Simulation summary

1. Co2Zr [Fd-3m]: DFT (PBEsol) volume of the unit cell 315.6 Å³, number of formula units Z 8